Computed values

Au1 In1 Ti2 (space group Pmmn, #59) by r²SCAN -> titanium electric field gradient (Vzz) -1.44 ×10²¹ V/m², η of the EFG at Ti 0.12, abs(CQ) for Ti 8.62 MHz, highest Ti NQR frequency 1.85 MHz, indium electric field gradient (Vzz) 9.71 ×10²¹ V/m², η of the EFG at In 0.51
F6 In1 Nb1 (space group R-3, #148) by r²SCAN -> abs(CQ) for Nb 12.1 MHz, highest Nb NQR frequency 2.02 MHz, fluorine electric field gradient (Vzz) 3.84 ×10²¹ V/m², η of the EFG at F 0.12
O8 Pu1 Th3 (space group R-3m, #166) by r2SCAN+U -> Pu atomic magnetic moment μ(Pu) 3.67 Bohr magnetons
Mo2 Ni3 O11 Te1 (space group C2/m, #12) by r2SCAN+U -> total magnetic moment per atom 0.00 Bohr magnetons per atom
Br3 Cl1 V1 (space group Pmn21, #31) by rev-vdW-DF2 -> density of states N(E) averaged over approximately EF ± 0.2 eV 0.953 states/eV per atom, spin polarization ratio near the Fermi energy 100 %, highest spin magnetic moment among all atomic sites 1.001 Bohr magnetons
Mg1 N2 Ti1 (10-10) surface (space group R-3m, #166), t_film = 5.2 Å by LDA -> workfunction 3.88 eV
Al1 Fe1 Ga1 O6 Rh1 (space group P3m1, #156) by r2SCAN+U -> E(lowest collinear) − E(spin spiral) 0.0 meV per magnetic atom, angular deviation δθ from collinearity for the nearest twisted spin pair in the magnetic spiral 0.00 deg, spin-spiral twist rate q 0 ° per nm
Cd1 Te2 Zn1 (space group R3m, #160), valence-band holes by r2SCAN + spin-orbit coupling -> peak relaxation-time-normalized power factor at 300 K 5.2 ×10¹⁰ W/(m K² s), peak relaxation-time-normalized power factor at 600 K 16 ×10¹⁰ W/(m K² s), peak relaxation-time-normalized power factor at 900 K 29 ×10¹⁰ W/(m K² s)
B2 Mn1 O6 Zr1 (space group R-3, #148) by r2SCAN+U and HSE06 -> largest ωLO among the polar modes 1392 cm⁻¹
C1 N1 Ta2 (space group P-3m1, #164) by WC -> density of states N(E) averaged over approximately EF ± 0.4 eV 0.346 states/eV per atom
Se2 Sn1 (space group Fd-3m, #227) by r2SCAN+rVV10 -> mean atoms-in-molecules (AIM) basin volume for Sn 16.6 Å^3, mean atoms-in-molecules (AIM) basin volume for Se 31.5 Å^3
Zn2Sn2AsP3 (space group C2), electrons by r2SCAN + spin-orbit coupling -> absolute Seebeck coefficient S(T = 300 K) at doping level N = 1e+18 cm⁻³ -184 uV/K, absolute Seebeck coefficient S(T = 300 K) at doping level N = 1e+19 cm⁻³ -67 uV/K, absolute Seebeck coefficient S(T = 300 K) at doping level N = 1e+20 cm⁻³ -90 uV/K
Hf1 Ir2 Si1 (space group Cmcm, #63) by r²SCAN -> η of the EFG at Si 0.81
MAX-phase Ti2AlN(0001)/rhombohedral CaCO3(0001) by r2SCAN+rVV10 (remark: this method failed a lab check: work of separation) -> W_sep 2.15 J m⁻²
Co2 La7 Zn2 (space group Cmmm, #65) by r²SCAN -> volume 29.0 A^3/atom
Ca1 Cr1 Mn1 P2 (space group I-4m2, #119) by r²SCAN -> E_f -0.85 eV/atom
Sr3Ca2Cu (space group Immm) by r²SCAN -> elastic stiffness constant C44 11.4 GPa, elastic stiffness constant C55 4.2 GPa, elastic stiffness constant C66 10.7 GPa
Al2 P4 Sr3 (space group C2/c, #15) by r2SCAN + spin-orbit coupling -> undoped Seebeck coefficient along the best-conducting direction at 900 K 472 uV/K, zero-doping Seebeck coefficient at 900 K in the second most conductive principal direction -296 uV/K, undoped Seebeck coefficient along the third-best conducting direction at 900 K -366 uV/K
SrAg3Sb2 (space group C2/m) by r2SCAN+rVV10 -> worst-axis ρ0λ 86.1 ×10⁻¹⁶ Ω m²
Ca2 In2 S5 (space group P-3m1, #164) by HSE06 + spin-orbit coupling -> undoped conductivity σ along lattice vector a divided by scattering time τ at 900 K 0.00027 ×10¹⁸ per Ω m s, σc/τ (undoped, 900 K) 5.9e-05 ×10¹⁸ per Ω m s
GaAs0.875P0.125/Al0.5Ga0.5P0.625Sb0.375 on AlAs0.6875P0.3125(110) by HSE06 + spin-orbit coupling -> conduction band discontinuity ΔEc (positive if higher in Al0.5Ga0.5P0.625Sb0.375) -0.213 eV, valence band discontinuity ΔEv (positive if higher in GaAs0.875P0.125) -0.077 eV, calculated Eg(GaAs0.875P0.125) 1.498 eV, calculated Eg(Al0.5Ga0.5P0.625Sb0.375) 1.208 eV
Au1 Bi2 Pt2 Te4 (space group C2/m, #12) by r2SCAN+D4 -> calculated bandgap energy 0.00 eV
C16H12N2O2 (space group P-1, #2) by r2SCAN+rVV10 -> incompressibility 16 GPa
C4 Mo1 Si2 V1 (space group P3m1, #156), at 4 GPa by r²SCAN -> minimum optical phonon frequency ω_min at the Γ point (imaginary modes negative) 87.63 cm⁻¹
Cu3 S8 Ti3 (space group R-3m, #166) by r²SCAN -> calculated bandgap energy 0.00 eV
B12 I12 Na2 (space group P-1, #2), I-site vacancy, 2i site at (0.33, 0.49, 0.24), in equilibrium with the host's decomposition products by r2SCAN+rVV10 with HSE06 band edges -> formation energy at the VBM for charge state +1 1.46 eV, formation energy at the VBM for charge state 0 1.80 eV, formation energy at the VBM for charge state -1 4.49 eV
Ti2MoS5Se (space group Cm), on the lattice of W2MoS5Se by r2SCAN+D3(BJ) -> minimum optical phonon frequency ω_min at the Γ point (imaginary modes negative) 83.43 cm⁻¹
Bi2 O3 (space group P21/c, #14) by r²SCAN -> nearest-neighbour Bi–O distance 2.10 Å
Co2 Ga1 Rh1 Sc4 (space group R-3m, #166) by r2SCAN + spin-orbit coupling -> Co orbital magnetic moment (spin quantization axis along c) 0.050 Bohr magnetons, orbital moment per Co atom (M ∥ a) 0.050 Bohr magnetons
N2 Pa1 Te1 Y1 (space group I4mm, #107) by r²SCAN -> r²SCAN energy gap without spin-orbit interaction 1.53 eV
Au1 I1 (space group P42/ncm, #138) by r2SCAN + spin-orbit coupling -> intrinsic carrier concentration ni at T = 900 K 1.9e+16 cm^-3
BaYAgTeSe2 (space group Cmcm), holes by HSE06 + spin-orbit coupling -> absolute Seebeck coefficient S(T = 300 K) at doping level N = 1e+18 cm⁻³ 423 uV/K, absolute Seebeck coefficient S(T = 300 K) at doping level N = 1e+19 cm⁻³ 233 uV/K, absolute Seebeck coefficient S(T = 300 K) at doping level N = 1e+20 cm⁻³ 92 uV/K